Computed values

crystal  symmetry  case  theory  remark  result  observed
CaRu6P4  P-6m2  -  r²SCAN  -  reflectivity for light of wavelength 450 nm 47 %; reflectivity for light of wavelength 550 nm 51 %; reflectivity for light of wavelength 633 nm 50 %; reflectivity for light of wavelength 650 nm 50 %  -
La2 O5 Pt2  P42/m, no. 84  -  HSE  -  calculated smallest valence-to-conduction band separation at the same k-point 3.28 eV  -
Cu1 Rh1 Te2  P-3m1, no. 164  (01-11) surface plane  r²SCAN  -  work function 4.70 eV  -
ZnGaAlSeS2Te  P1  -  GGA-PBEsol  without LO-TO splitting  ω_max(Γ) 424 1/cm  -
Tl3Ba2NpS6  C2/m  -  r2SCAN+rVV10 shifted to the HSE06 gap  -  calculated onset energy in excess of the band gap E_g 0.11 eV; direct optical absorption onset E_onset at 10 μm⁻¹ 2.33 eV; α_dir(589 nm) 3.8 per μm; ideal solar cell efficiency η (thickness L = 0.5 μm, direct absorption) 27.3 %  -
Au1 Ge1 La3 S7  P63, no. 173  -  r²SCAN  -  bulk elastic modulus 66 GPa  -
Ba1 N1 O2 Ta1  P4mm, no. 99  -  r²SCAN  -  ΔE_hull 48 meV/atom; E_coh per atom 6.70 eV per atom; density 8.48 g/cm³; spin-orbit-corrected formation energy per atom -2.608 eV per atom  -
Mn2WAl  Fm-3m  -  r2SCAN + spin-orbit coupling  -  spin part of the magnetisation 1.07 T  -
Ca1 Mg2 Sb2  P-3m1, no. 164  -  r2SCAN+rVV10  -  Mg quadrupolar coupling constant C_Q (absolute value) 0.358 MHz; highest NQR transition frequency for Mg 0.107 MHz; electric field gradient V_zz at Sb 1.09 ×10²¹ V/m²; EFG asymmetry (Sb) 0.00; Sb quadrupolar coupling constant C_Q (absolute value) 14.4 MHz; highest NQR transition frequency for Sb 4.31 MHz  -
Ba4HfNb9O18  P4/mmm  -  r²SCAN  -  electric field gradient V_zz at Hf -0.26 ×10²¹ V/m²; EFG asymmetry (Hf) 0.00; Hf quadrupolar coupling constant C_Q (absolute value) 21.3 MHz; highest NQR transition frequency for Hf 4.56 MHz  -
Au8 Zn1  I4/mmm, no. 139  -  r²SCAN  -  ΔE_f -0.06 eV per atom  -
Al1 Bi2 Ga1  R3m, no. 160  -  r2SCAN+rVV10  may be too low, without LO-TO splitting  frequency of the highest phonon mode 307 1/cm  -
B1 C2 Y2  I4/mmm, no. 139  (103) surface plane  r²SCAN  -  surface energy 1.70 J/m^2  -
Au2 Mn1 Zn5  I4/mmm, no. 139  -  r²SCAN  -  maximum spin moment within an atomic sphere 3.57 μB  -
V4GeAsN2  P-6m2  -  r²SCAN  -  V 3d contribution to N(E_F) in states per eV per V atom 1.05; Ge 4s contribution to N(E_F) in states per eV per Ge atom 0.011; Ge 4p contribution to N(E_F) in states per eV per Ge atom 0.16; As 4s contribution to N(E_F) in states per eV per As atom 0.011; As 4p contribution to N(E_F) in states per eV per As atom 0.15; N 2p contribution to N(E_F) in states per eV per N atom 0.11  -
tetragonal BaO2  -  sheared by +1.2% between the [001] and [110] axes  r²SCAN  -  static k value 14.0  unstrained BaO2 (I4/mmm): static permittivity 10.7 (298 K, at 2 MHz)
Nb3B4 (001) (Immm) grown on AlN (10-10) (P63mc)  -  -  r2SCAN+rVV10  this method failed a lab check: work of separation  work of separation (WoS) 2.82 J/m^2  -
Mn1 O6 W1 Zn2  R3, no. 146  -  HSE  -  calculated smallest valence-to-conduction band separation at the same k-point 3.13 eV; bandgap calculated with spin–orbit coupling (SOC) 3.05 eV  -
Ag1 F4 Na1 Zn1  Imma, no. 74  F_i defect, at the allowed chemical potentials that minimize its formation energy  r2SCAN with HSE06 band edges  Its formation energy is below zero at every Fermi level, so either the crystal takes up this defect in bulk, or a competing phase that would limit it isn't listed  E_form (E_F at midgap) -0.40 eV  -
In3Ga3Sn8  Immm  -  r²SCAN  -  energy width ΔE of the hyperbolic window 0.00 eV; mean imaginary part of the interband dielectric function from 800 to 2500 nm 97  -
BaScAgS2Te  Cmcm  -  vdW-DF  doubtful  hole effective mass m_h* harmonically averaged over directions 0.522 m_e  -
Co1 H6 Li1 Rb2  P-3m1, no. 164  at a temperature of 300 K  r²SCAN  -  lattice thermal conductivity κ_L 4.0 W/mK; lattice thermal conductivity at a crystallite size of 100 nm 3.2 W/mK; lattice thermal diffusivity (D_lat) 2.7 mm²/s; constant-volume heat capacity 1.52 MJ/(m³ K)  -
Li  Fm-3m, no. 225  -  r²SCAN  -  median phonon energy weighted by contribution to the resistivity at 77 K 18 meV  -
Ni1 Pd3  I4/mmm, no. 139  -  r²SCAN  -  magnetic moment at the Ni site 1.16 μB  -